* K4Sc3GaO8 (space group R-3m): r2SCAN in-plane electron effective mass m*ab 0.42 m₀, electron effective mass along c 0.95 m₀
* BAs(001)/WC interface: r2SCAN with HSE06 band edges (remark: this method failed a lab check: a barrier's change between two contacts on one III–V crystal; this method failed a lab check: a barrier's change between two nitrides or other such compounds on Si or Ge) electron injection barrier 1.20 eV, hole injection barrier 0.564 eV